Simulation summary

Calculations on Li$_2$ZnCl$_4$ (Cmmm) with DD-RSH-CAM with spin-orbit coupling yield a calculated bandgap energy of 7.98 eV.

With DFT-HSE06, we obtain for ordered KTa$_{0.5}$Nb$_{0.5}$O$_3$ (Pm) a calculated bandgap energy of 3.54 eV. Experimentally, KTa0.5Nb0.5O3 (alloy) has a band gap of 3.6 eV.

With r²SCAN+rVV10, we obtain for ZrCl$_4$ (Fdd2) a calculated bandgap energy of 3.46 eV.

Calculations on zinc-blende AlAs (F-43m) (-1% uniaxial strain along [111]) with GW (G0W0@PBE) yield a calculated bandgap energy of 1.93 eV. Experimentally, unstrained AlAs (zinc blende, F-43m) has a band gap of 2.2 eV (300 K).

With DFT-PBEsol, we obtain for Co$_5$Ag$_6$Cu (P3m1) a calculated bandgap energy of 0.00 eV.

Calculations on Sr2ZnP2 (I4/mmm) with HSE06@PBE yield a calculated bandgap energy of 1.21 eV.

With G0W0 with spin-orbit coupling, we obtain for LiBiS$_2$ (R-3m) a calculated bandgap energy of 1.42 eV.

With DFT-PBE, we obtain for CuAl6 (R-3) a calculated bandgap energy of 0.00 eV.

With HSEsol, we obtain for CsNbBr$_3$Cl$_3$ (R3m) a calculated bandgap energy of 2.60 eV.

Calculations on NbMo$_3$S$_6$Se$_2$ (Pm) with vdW-DF-cx yield a calculated bandgap energy of 0.00 eV.

With GW (G0W0@r²SCAN), we obtain for AlP$_3$O$_9$ (R32) (start: r²SCAN) a calculated bandgap energy of 10.10 eV.

Calculations on WC-type VN (P-6m2) with DFT-HSE06 yield a calculated bandgap energy of 0.00 eV. Experimentally, VN (NaCl type, Fm-3m) has a band gap of 0 eV (a metal, no gap).